Formula; Space group; Functional; Vzz(Sc) [×10²¹ V/m²]; Quadrupole asymmetry parameter for scandium; Absolute value of eQV_zz/h at the scandium nucleus [MHz]; Maximum scandium nuclear quadrupole resonance (NQR) frequency [MHz]; Vzz(Zr) [×10²¹ V/m²]; Quadrupole asymmetry parameter for zirconium
Sc2ZrAl6; P6/mmm; r²SCAN; -3.27; 0.00; 17.4; 3.73; -9.22; 0.00